* Au10 Pt2 Sr1 (space group #69): DFT (r2SCAN) energy above hull 22 meV/atom, cohesive energy 3.87 eV/atom, states at Fermi level 0.27 per eV per atom, unenhanced Sommerfeld coefficient 8.3 mJ/(mol K²), density 16.47 g/cm³, formation energy with spin-orbit coupling -0.226 eV/atom
* MnP-type PdSi (space group #62): DFT (r2SCAN) vibrational entropy (50 K) 4.4 J/(mol K), vibrational entropy (100 K) 16.8 J/(mol K), vibrational entropy (200 K) 40.4 J/(mol K), vibrational entropy (298 K) 57.6 J/(mol K), vibrational entropy (600 K) 90.8 J/(mol K), vibrational entropy (1000 K) 115.8 J/(mol K)